When a neutral cadmium-site vacancy (VCd) in orthorhombic cadmium diphosphide (Cd-rich) is calculated with r2SCAN, the formation energy is 3.0 eV.